Simulation summary

- Ag6I5Cl (P3m1): r²SCAN+rVV10 field gradient Vzz (Cl) 0.93 ×10²¹ V/m², field gradient's asymmetry (Cl) 0.00, quadrupole coupling size (Cl) 1.84 MHz, highest NQR line (Cl) 0.922 MHz
- Sc4C2F3 (P-3m1): r²SCAN+rVV10 field gradient Vzz (C) 0.40 ×10²¹ V/m², field gradient's asymmetry (C) 0.00
- Ru4Rh4Pt (I4/mmm): DFT (r2SCAN) field gradient Vzz (Ru) -0.34 ×10²¹ V/m², quadrupole coupling size (Ru) 3.83 MHz, highest NQR line (Ru) 1.11 MHz, field gradient Vzz (Rh) 1.90 ×10²¹ V/m², field gradient's asymmetry (Rh) 0.24
- Sc<sub>3</sub>PdPtIn<sub>3</sub> (P-6): DFT (r2SCAN) field gradient Vzz (Sc) 3.32 ×10²¹ V/m², field gradient's asymmetry (Sc) 0.29, quadrupole coupling size (Sc) 17.6 MHz, highest NQR line (Sc) 3.75 MHz, field gradient Vzz (Pd) 10.4 ×10²¹ V/m², field gradient's asymmetry (Pd) 0.00
- Na<sub>5</sub>V<sub>2</sub>N<sub>5</sub> (C2/m): DFT (r2SCAN) field gradient Vzz (V) -4.94 ×10²¹ V/m², field gradient's asymmetry (V) 0.53, quadrupole coupling size (V) 6.21 MHz, highest NQR line (V) 1.29 MHz
- Fr<sub>2</sub>PoCl<sub>6</sub> (Fm-3m): r²SCAN+rVV10 field gradient Vzz (Fr) 0.00 ×10²¹ V/m², field gradient Vzz (Po) 0.00 ×10²¹ V/m², field gradient Vzz (Cl) 13.9 ×10²¹ V/m², field gradient's asymmetry (Cl) 0.00, quadrupole coupling size (Cl) 27.5 MHz, highest NQR line (Cl) 13.8 MHz
- Mg<sub>2</sub>Ag<sub>8</sub>Zn (Imm2): DFT (r2SCAN) field gradient Vzz (Mg) -1.28 ×10²¹ V/m², field gradient's asymmetry (Mg) 0.79, quadrupole coupling size (Mg) 6.14 MHz, highest NQR line (Mg) 1.68 MHz, field gradient Vzz (Zn) -1.89 ×10²¹ V/m², field gradient's asymmetry (Zn) 0.82
- K<sub>2</sub>AgSnCl<sub>8</sub> (P-1): r²SCAN+rVV10 field gradient Vzz (K) 0.96 ×10²¹ V/m², field gradient's asymmetry (K) 0.48, quadrupole coupling size (K) 1.39 MHz, highest NQR line (K) 0.723 MHz, field gradient Vzz (Ag) 3.90 ×10²¹ V/m², field gradient's asymmetry (Ag) 0.59